DFT results

r²SCAN+rVV10 gives CrGeI4 in P2/m (remark: the magnetic order is undecided) a maximum local moment m_max of 3.70 Bohr magnetons, a magnetization of 0.00 T and a ferromagnetic stabilization energy relative to the lowest competing magnetic order of -1 meV per magnetic atom.
r²SCAN+rVV10 gives the calcium chromium antimonide CaCrSb in Pnma a maximum local moment m_max of 3.88 Bohr magnetons, a magnetization of 0.00 T and a ferromagnetic stabilization energy relative to the lowest competing magnetic order of -195 meV per magnetic atom.
DFT (r2SCAN) predicts that V5O9 in C2/m has a maximum local moment m_max of 1.47 Bohr magnetons, a magnetization of 0.53 T and a ferromagnetic stabilization energy relative to the lowest competing magnetic order of 4 meV per magnetic atom.
DFT (r2SCAN) gives the La-Sn compound La3Sn in Pm-3m (remark: the magnetic order is undecided) a maximum local moment m_max of 0.18 Bohr magnetons, a magnetization of 0.07 T, an unsigned degree of spin polarisation at EF of 8 % and a ferromagnetic stabilization energy relative to the lowest competing magnetic order of 2 meV per magnetic atom.
r²SCAN+U gives MnSeO4 in Cmcm a maximum local moment m_max of 4.21 Bohr magnetons, a magnetization of 0.00 T and a ferromagnetic stabilization energy relative to the lowest competing magnetic order of -11 meV per magnetic atom. In experiments on it, the ordered moment is 4.76 μB (α, NiSO4 type, for Mn, 5 K, neutron diffraction).
r²SCAN+rVV10 gives the cerium magnesium sulfide Ce6MgS12 in R-3 (remark: the magnetic order is undecided) a maximum local moment m_max of 0.56 Bohr magnetons, a magnetization of 0.00 T, an unsigned degree of spin polarisation at EF of 0.00 % and a ferromagnetic stabilization energy relative to the lowest competing magnetic order of -4 meV per magnetic atom.
r²SCAN+U+rVV10 gives Cu2VO3(AsO4) in Cm a maximum local moment m_max of 0.72 Bohr magnetons, a magnetization of 0.00 T and a ferromagnetic stabilization energy relative to the lowest competing magnetic order of -6 meV per magnetic atom.
r²SCAN+rVV10 predicts that Hg10GeTcSe4S8 in Pc has a maximum local moment m_max of 2.95 Bohr magnetons, a magnetization of 0.00 T and a ferromagnetic stabilization energy relative to the lowest competing magnetic order of -26 meV per magnetic atom.
r²SCAN+U predicts that LiMg12Ni4TcO18 in P4/nmm (remark: the magnetic order is undecided) has a maximum local moment m_max of 1.68 Bohr magnetons, a magnetization of 0.00 T and a ferromagnetic stabilization energy relative to the lowest competing magnetic order of -37 meV per magnetic atom.
DFT (r2SCAN) predicts that Mn3Pd5CuPb in Pmm2 has a maximum local moment m_max of 4.15 Bohr magnetons, a magnetization of 0.00 T, an unsigned degree of spin polarisation at EF of 0.00 % and a ferromagnetic stabilization energy relative to the lowest competing magnetic order of -91 meV per magnetic atom.
DFT (r2SCAN) predicts that the Ni-Pd compound Ni2Pd3 in I4/mmm has a maximum local moment m_max of 1.06 Bohr magnetons, a magnetization of 0.49 T, an unsigned degree of spin polarisation at EF of 67 % and a ferromagnetic stabilization energy relative to the lowest competing magnetic order of 8.3 meV per magnetic atom.
r²SCAN+U gives CuNi2O3 in Ama2 a maximum local moment m_max of 1.63 Bohr magnetons, a magnetization of 0.00 T and a ferromagnetic stabilization energy relative to the lowest competing magnetic order of -31 meV per magnetic atom.